Calculated properties

Q: What does r²SCAN give for intermetallic CaMg₄Au (Pmma)?
A: The unit-cell volume is 289.0 Å³ and the number of atoms in the cell is 12.

Q: What does r2SCAN+rVV10 give for Ti5S2Se6Te2 (P3m1)?
A: The unit-cell volume is 338.9 Å³, the number of atoms in the cell is 15 and the volume per atom is 22.59 Å³.

Q: What does r²SCAN give for titanium aluminum carbide 312 (P6₃/mmc)?
A: The volume of the unit cell is 152.0 Å³ and the number of formula units Z is 2.

Task: estimate the r²SCAN result for As₂Ga₅SbSe₃ (Pmm2).
Answer: conventional cell volume 277.4 Å³ and number of formula units Z 1

Task: estimate the r²SCAN result for Ru3Ir (P63/mmc).
Answer: unit cell volume (Z = 2) 109.2 Å³

Q: What does GGA-PBEsol give for intermetallic HfTi₃In₂Al₂ (I4mm)?
A: The unit-cell volume is 283.3 Å³ and the number of formula units Z is 2.

Task: estimate the r²SCAN result for intermetallic MoPd₈ (I4/mmm).
Answer: conventional cell volume (18 atoms) 267.5 Å³

Q: What does GGA-PBEsol give for RbAuTe (rubidium gold telluride) (Pmma)?
A: The unit cell volume (6 atoms) is 213.0 Å³.

Task: estimate the SOGGA11 result for Al5InNP3As2 (Pm).
Answer: unit cell volume (12 atoms) 240.4 Å³ and volume per atom 20.04 Å³

Q: What does TM give for Zr3C2 (P-3m1)?
A: The unit cell volume (5 atoms) is 77.45 Å³.

Task: estimate the GGA-PBEsol result for SrCdSn₂O₆ (strontium cadmium tin oxide) (R3).
Answer: cell volume V (hexagonal axes) 415.4 Å³ and number of formula units Z 3

Q: What does r²SCAN give for intermetallic ScNiRuAl (F4̄3m)?
A: The unit cell volume (16 atoms) is 225.9 Å³.